Crystal  Method  Least vertical distance from the electrons' band to the next, near its edge, in HSE06 [eV]
3R-ZrCl2  a calculation of masses (PBEsol's bands fitted to HSE06's, with spin-orbit coupling)  0.87